Simulation summary

[DFT-r2SCAN] CoHf₄Rh₃ [I4/mmm]: net moment = 0.00 μB/formula unit
[DFT-PBEsol] MnRu₃Sn₈ [P422] (remark: another spin order may be lower): total spin moment per formula unit = 3.16 μB
[GAM] CrGe₄ [Im3̄m] (remark: other calculations of this phase find no net moment): net moment = 2.33 μB per formula unit
[DFT-r2SCAN] Ga₂O₆Sr₃ [Pbcn]: total magnetic moment = 0.00 μB per formula unit
[DFT-HSE06] Cs₂F₄Fe [I4/mmm] (remark: other calculations of this phase find no net moment): net moment per formula unit = 4.00 μB
[DFT-r2SCAN] TbSb [Fm-3m] (remark: 4f moments left out): magnetic moment = 0.00 μB/formula unit
[r2SCAN+U] CrNi₆O₈ [Fm3̄m] (remark: the magnetic order is undecided): magnetic moment = 2.00 μB/formula unit
[DFT-r2SCAN] ThCr2Si2-type Co₂LaP₂ (remark: the magnetic order is undecided): total spin moment = 0.00 μB/formula unit
[DFT-r2SCAN] Co₃MnTi₂ [R3̄m]: net magnetic moment = 4.73 μB per formula unit
[r2SCAN+U] CrMg₂MnO₆ [R3]: magnetic moment = 5.0 μB per formula unit
[DFT-r2SCAN] CrCuS₄Zr [Cm]: total spin moment per formula unit = 0.00 μB
[r2SCAN+rVV10] Cd₂GeTe₄ [I4̄]: total spin moment per formula unit = 0.00 μB
[DFT-PBEsol] Dy₂O₂Se [P3̄m1] (remark: other calculations of this phase find no net moment): net moment per formula unit = 10.0 μB
[r2SCAN+U] BCrMg₂O₅ [Pbam]: total spin moment per formula unit = 0.00 μB
[DFT (LDA)] TaCo2Al [Fm-3m]: magnetic moment = 1.37 μB per formula unit
[SCAN] MnP-type AsFe [Pnma]: total magnetic moment = 0.00 μB/formula unit